compound, symmetry, method, unit cell volume [Å³], number of formula units Z
Au2GeSiS4, Fmm2, PET-OMat-S (machine-learned potential), 692.8, 4
MnInO3, P63/mmc, DFT (r2SCAN), 115.4, 2